{"formula": "Ca₃P", "sg": "P2₁/m", "xc": "r2SCAN+rVV10", "unit cell volume (Z = 2) [Å³]": 262.1, "volume per atom [Å³]": 32.76}
{"formula": "cubic double perovskite strontium aluminum niobate", "xc": "r²SCAN", "unit cell volume (40 atoms) [Å³]": 472.6}
{"formula": "MoNb₇", "sg": "P4/mmm", "xc": "HSE", "unit cell volume [Å³]": 139.6, "number of atoms in the cell": 8, "volume per atom [Å³]": 17.45}
{"formula": "BeMg₃Te₄", "sg": "I4̄2m", "xc": "r²SCAN", "unit cell volume (16 atoms) [Å³]": 491.1}
{"formula": "B2 AgMg", "sg": "Pm3̄m", "xc": "optB88-vdW", "unit cell volume (2 atoms) [Å³]": 36.65}
{"formula": "Ru₂ScTa", "sg": "Fm3̄m", "xc": "GGA-PBEsol", "unit cell volume (Z = 4) [Å³]": 248.5, "volume per atom [Å³]": 15.53}
{"formula": "orthorhombic lanthanum indate", "sg": "Pnma", "xc": "PET-MAD-S 1.6 (machine-learned potential)", "unit cell volume (Z = 4) [Å³]": 280.8}
{"formula": "BaSrZr2S6", "sg": "P-6m2", "xc": "PET-OMAD-S (machine-learned potential)", "unit cell volume [Å³]": 239.0, "number of formula units Z": 1}